Ba₃YScS₆ [R3̄c, #167], at 600 kelvin by r2SCAN+rVV10 → lattice thermal conductivity (a) 1.0 W/(m K), lattice thermal conductivity (b) 1.0 W/(m K), lattice thermal conductivity (c) 1.7 W/(m K)
calcium monoaluminate [P2₁, #4] by HSE06 → calculated band gap 6.01 eV
SrMgF4 [Cmc21], interstitial Sr by HSE06 (remark: further charges may be stable) → transition level above valence band (+1/0) 8.64 eV, transition level below conduction band (+1/0) 0.49 eV
Cr₄ZrSe₈ [P3̄m1, #164], with the lattice vectors of Cr₄TiSe₈ by PBEsol → magnetic moment 0.81 μB per atom